Calculated properties

When P2SeS4 in C2/c is calculated with r2SCAN meta-GGA, the cell volume (Z = 4) is 758.5 Å³.
We ran vdW-DF2 on SnMgGe2O6 in R3 and found that its cell volume (hexagonal axes) is 424.8 Å³ and its number of atoms in the cell is 30.
We ran SevenNet-0 (machine-learned potential) on Ru4WSc3 in P4/mmm and found that its cell volume (Z = 1) is 129.4 Å³.
We ran GGA-PBEsol on Ti4Nb2GaAlH2 in Amm2 and found that its cell volume is 266.8 Å³ and its number of formula units Z is 2.
When ZnPdZr2 in P4/mmm is calculated with r2SCAN meta-GGA, the cell volume is 73.72 Å³ and the number of atoms in the cell is 4.
When Pt14Te25 in Cm is calculated with r2SCAN+D4, the cell volume (Z = 2) is 1915 Å³.
We ran r2SCAN meta-GGA on Sc4ZrN5 in Immm and found that its cell volume (20 atoms) is 229.8 Å³.
We ran r2SCAN meta-GGA on VZnSF5 in P-1 and found that its cell volume is 314.1 Å³ and its number of formula units Z is 2.
We ran GGA-PBEsol on Sr3BaO8 in Pmm2 and found that its cell volume is 216.2 Å³ and its number of atoms in the cell is 12.
We ran GGA-PBEsol on Pu in Fddd and found that its cell volume is 134.5 Å³ and its number of atoms in the cell is 8.
When NbAgSiO5 in Cc is calculated with r2SCAN meta-GGA, the cell volume is 406.7 Å³, the number of atoms in the cell is 32 and the volume per atom is 12.71 Å³.
When RuAl2 in P4/mmm is calculated with DFT-LDA, the cell volume is 80.76 Å³ and the number of formula units Z is 2.
We ran HSE06 hybrid DFT on bixbyite-type Al2O3 and found that its cell volume (Z = 16) is 698.4 Å³.
We ran PET-MAD-S 1.6 (machine-learned potential) on beta-cristobalite-type GeO2 in I-42d and found that its cell volume (12 atoms) is 191.5 Å³ and its volume per atom is 15.96 Å³.
We ran mBEEF on NiPdZrGe in F-43m and found that its cell volume is 241.8 Å³ and its number of atoms in the cell is 16.
When CsCl-type AlRh is calculated with PET-OMATPES (a learned potential that was trained on r2SCAN), at its own relaxed structure and not DFT's, the cell volume is 26.42 Å³ and the number of formula units Z is 1.
We ran GGA-PBEsol on TiPdSi in Pnma and found that its cell volume is 173.4 Å³, its number of formula units Z is 4 and its volume per atom is 14.45 Å³.
When HfSiO4 in I4_1md is calculated with GGA-PBEsol, the cell volume (24 atoms) is 243.0 Å³ and the volume per atom is 10.13 Å³.
We ran r2SCAN+U on FeSiO4 in C2/c and found that its cell volume (24 atoms) is 252.7 Å³.
When Ta2LaGe2 in I4/mmm is calculated with rMS-RPBEl, the cell volume (Z = 2) is 204.6 Å³.
We ran r2SCAN0 on LaAlF6 in R-3m and found that its cell volume (hexagonal axes, 24 atoms) is 272.2 Å³.
When Al2NP in Pmn2_1 is calculated with MS2, the cell volume (8 atoms) is 116.6 Å³ and the volume per atom is 14.58 Å³.
When SnAg2Sc in P6_3/mmc is calculated with r2SCAN meta-GGA, the cell volume (8 atoms) is 163.4 Å³.
When BiO2 in Fm-3m is calculated with r2SCAN+rVV10, the cell volume (12 atoms) is 160.3 Å³.